Simulation summary

1. Ru2Co3Ni2 (Cm): PBEsol+DMFT electronic heat capacity coefficient γ 54.033 mJ/(mol K²)
2. VPt₂Ga (P6₃/mmc, hexagonal): PBEsol+DMFT electronic heat capacity coefficient γ 18.460 mJ/(mol K²)
3. CoRh₂S₄ (Fd-3m, cubic): PBEsol+DMFT electronic heat capacity coefficient γ 10.479 mJ/(mol K²)
4. SnNi₄S₄ (I-42m, tetragonal): PBEsol+DMFT electronic heat capacity coefficient γ 26.505 mJ/(mol K²)
5. Ni₅Ge (C2/m, monoclinic), fixed Pd₅Ge cell: PBEsol+DMFT electronic heat capacity coefficient γ 62.34 mJ/(mol K²)
6. ScZrRu₂ (I4/mmm, tetragonal): PBEsol+DMFT electronic heat capacity coefficient γ 4.160 mJ/(mol K²)
7. HfIrPd (Cmcm): PBEsol+DMFT electronic heat capacity coefficient γ 3.435 mJ/(mol K²)
8. TaW₃Ni₂ (Fmm2, orthorhombic): PBEsol+DMFT electronic heat capacity coefficient γ 14.442 mJ/(mol K²)
9. AuPdSn (P4/nmm), on the lattice of AuInSn: PBEsol+DMFT electronic heat capacity coefficient γ 3.852 mJ/(mol K²)
10. Mo₂SnS₆ (P-3m1, trigonal), fixed Zr₂SnS₆ cell: PBEsol+DMFT electronic heat capacity coefficient γ 26.433 mJ/(mol K²)
11. W₂Mo (Cmcm, orthorhombic), (001) surface plane, 4.5 Å thick layer: PBEsol+DMFT electronic heat capacity coefficient γ 6.291 mJ/(mol K²)
12. TiZn₂Si (P4/mmm, tetragonal), (001) plane strained biaxially by -2%: PBEsol+DMFT electronic heat capacity coefficient γ 3.384 mJ/(mol K²)
13. VMnFeGa (P4₂/mmc, tetragonal): PBEsol+DMFT electronic heat capacity coefficient γ 20.124 mJ/(mol K²)
14. ZrTiGe₂Sb₂ (P4mm, tetragonal): PBEsol+DMFT electronic heat capacity coefficient γ 5.760 mJ/(mol K²)
15. Ca₂Rh₃Pt (R-3m, rhombohedral): PBEsol+DMFT electronic heat capacity coefficient γ 12.354 mJ/(mol K²)
16. Ni₂Cu (C2/c, monoclinic), (001) surface plane, 4.0 Å thick layer: PBEsol+DMFT electronic heat capacity coefficient γ 71.49 mJ/(mol K²)
17. MnB₄ (Immm, orthorhombic): PBEsol+DMFT electronic heat capacity coefficient γ 10.640 mJ/(mol K²)
18. ScRh₃B₂ (P6/mmm, hexagonal), +4.5% [0001]/[1-100] shear strain: PBEsol+DMFT electronic heat capacity coefficient γ 5.988 mJ/(mol K²)
19. Ti2AgPdGa2 (P-6m2), at 12 GPa: PBEsol+DMFT electronic heat capacity coefficient γ 12.036 mJ/(mol K²)
20. IrNi₇ (Fm-3m, cubic), +3% axial strain along [001] at fixed cross-section: PBEsol+DMFT electronic heat capacity coefficient γ 88.48 mJ/(mol K²)
21. HfTiCu, film with its surfaces parallel to the (110) planes, thickness t ≈ 11 Å: PBEsol+DMFT electronic heat capacity coefficient γ 11.172 mJ/(mol K²)
22. CaCuOS (P4/nmm): PBEsol+DMFT electronic heat capacity coefficient γ 4.428 mJ/(mol K²)
23. La₃Cu₂O₇ (I4/mmm, tetragonal), fixed La₃Pd₂O₇ cell: PBEsol+DMFT electronic heat capacity coefficient γ 10.81 mJ/(mol K²)
24. Ti₃C (Immm, orthorhombic), (100) surface plane, 9.1 Å thick layer: PBEsol+DMFT electronic heat capacity coefficient γ 8.664 mJ/(mol K²)